NaLaSiO4 in Pnma; r²SCAN; V_zz at the Na nucleus -0.62 ×10²¹ V/m²; quadrupole asymmetry parameter for sodium 0.87; Na quadrupolar coupling constant C_Q (absolute value) 1.55 MHz; highest nuclear quadrupole resonance frequency of sodium 0.871 MHz; V_zz at the La nucleus -16.3 ×10²¹ V/m²; quadrupole asymmetry parameter for lanthanum 0.89
rubidium protactinium uranium sulfide (Rb4Pa3US12) in Im-3m; r2SCAN+rVV10; Bader volume averaged over Rb sites 28.2 Å3; Bader volume averaged over Pa sites 18.5 Å3; Bader volume averaged over U sites 18.3 Å3; Bader volume averaged over S sites 32.0 Å3
ordered Ir3Si0.5Ge0.5 in I-42m, +2.25% strain along the [001] axis, no transverse cell relaxation; HSE; lowest Γ-point phonon frequency excluding acoustic modes (imaginary reported as negative) 62.91 1/cm
Ca2Pt2ZnIn3 in Cm; r²SCAN; D(E_F) 0.42 per eV per atom
barium hafnium nitride (BaHfN2) in P4/nmm, (1 0 1) facet, Ba termination above N, from the bulk band edges; HSE; surface ionization energy 2.96 eV
K9ZrTi8Te18 in C2; r²SCAN; heat of formation -1.05 eV/atom
β-gallia, Li atom occupying a Ga lattice site complexed with interstitial H; HSE; net spin moment at charge +1 2 μB; net spin moment at charge 0 1 μB; net spin moment at charge -1 0 μB
intermetallic Fe3Pt5 in Ibam; r²SCAN; heat of formation -0.30 eV/atom
Y3CuSiSe7 in P63; r²SCAN; highest polar longitudinal optical phonon frequency 450 1/cm
intermetallic Zr7Bi4 in C2/m; r²SCAN; Zr 4d PDOS at E_F (states/eV/Zr atom) 0.79; Bi 6s PDOS at E_F (states/eV/Bi atom) 0.006; Bi 6p PDOS at E_F (states/eV/Bi atom) 0.078
AgInAu2Sn2 in R3m; HSE; calculated band gap 0.00 eV
PtIrTeSe3 in Pnma; r²SCAN; calculated band gap 0.39 eV
minrecordite CaZn(CO3)2, O interstitial, in the growth limit that most favours this defect; r2SCAN with HSE06 band edges; E_f(q = +1, E_F = E_VBM) 2.30 eV; E_f(q = 0, E_F = E_VBM) 3.17 eV; E_f(q = -1, E_F = E_VBM) 5.88 eV; E_f(q = -2, E_F = E_VBM) 8.65 eV
intermetallic Ca2AuBi in P4/mmm; r2SCAN+rVV10; free-carrier plasma frequency 4.19 eV; square root of the mean-square Fermi velocity 8.12 ×10⁵ m/s; λ × ρ_0 24.0 ×10⁻¹⁶ Ω m²; minimum unscreened plasma frequency 2.30 eV; Drude plasma energy (maximum over directions) 6.49 eV; resistivity–mean free path product along the best axis 10.5 ×10⁻¹⁶ Ω m²
intermetallic Mn3Co in P4/mmm; r²SCAN; ε_2 at 0.5 eV excluding the intraband (Drude) term 30; ε_2 at 0.75 eV excluding the intraband (Drude) term 16; ε_2 at 1 eV excluding the intraband (Drude) term 24; ε_2 at 1.25 eV excluding the intraband (Drude) term 26; ε_2 at 1.5 eV excluding the intraband (Drude) term 22; ε_2 at 2 eV excluding the intraband (Drude) term 26
copper titanium phosphide (CuTi2P3) in P-4m2; PET-OMAD-S (machine-learned potential); atomic volume 13.9 Å3/atom
copper indium tin sulfide (CuInSnS4) in Imma; r²SCAN; electronic contribution to the dielectric constant 8.92; ε_ion 5.22; index of refraction (n) 2.99; Δn 0.069; sub-bandgap reflectance 0.248; electronic polarizability α_e 25.2 Å³ per formula unit
Sr3Al2Ge2 in Immm; r2SCAN with spin–orbit coupling (remark: The undoped crystal's own electrons and holes change the coefficient by 10 μV/K or more up to 10²¹ per cm³ at 300 K, up to 10²¹ at 600 K and up to 10²¹ at 900 K, and the second set's often at heavier doping and lower temperature too. Those values, of which some even have their sign reversed, hang on the overlap, and on giving electrons and holes the same relaxation time. r2SCAN can close a real gap. HSE06 gives these bands no gap); 300 K intrinsic carrier concentration 2.1e+21 cm^-3; 600 K intrinsic carrier concentration 2.1e+21 cm^-3; 900 K intrinsic carrier concentration 2.1e+21 cm^-3
intermetallic YPd2Zn4 in P42/mnm; r²SCAN; CIE 1976 lightness 81; color coordinate a* 2; b* 6; C*_ab 6
zinc-blende MgSe in F-43m; r2SCAN with the gap of HSE06, with independent particles; film k at 365 nm 0.00; real part of the film's complex refractive index at 365 nm 2.35
calcium silver germanide (CaAgGe) in Pnma; r²SCAN; atomic volume 21.4 Å3/atom
defect chalcopyrite zinc aluminum selenide, Se antisite on the Zn site, in the growth limit that most favours this defect; r2SCAN with HSE06 band edges (remark: further charges may be stable); E_f(q = +2, E_F = E_VBM) 0.19 eV; E_f(q = +1, E_F = E_VBM) 0.50 eV; E_f(q = 0, E_F = E_VBM) 1.33 eV; E_f(q = -1, E_F = E_VBM) 3.39 eV; E_f(q = -2, E_F = E_VBM) 5.43 eV
In5AsSb4 in Cm; SOGGA; heat of formation -0.04 eV/atom
In2O3 in Pbcn, +0.75% uniaxial strain along [010]; r²SCAN; static relative permittivity 13.6